Calculated properties

## rhombohedral platinum sesquisulfide (Pt2S3) in R-3m
r2SCAN+D4 results
unit cell volume (hexagonal axes): 544.8 Å³
number of atoms in the cell: 30

## orthorhombic Co2NiB3 in Cmcm
DFT (r2SCAN) results
unit cell volume: 185.5 Å³
number of formula units Z: 4